Compound	Space group	Method	WGP ER (λ = 365 nm) [dB]	Wire-grid transmission for the passed polarisation at 365 nm [%]
Sc5SbTe4	R-3m	Meep, on r2SCAN+rVV10	19.6	69